r²SCAN gives Fe3Co3Ni in I4mm, tetragonal (-2.4% (110) biaxial strain) an ε⊥ (normal to the (110) plane) of 4.053 %.